DFT results

- Sr$_3$AsSb (#59): PBEsol+D3 unit-cell volume 336.6 Å³, number of formula units Z 2, volume per atom 33.66 Å³